Simulation summary

## NiCaN (space group P42/mmc)
PBEsol results
ω_log: 31.4 meV
electron–phonon coupling constant times mean square phonon energy: 151 meV²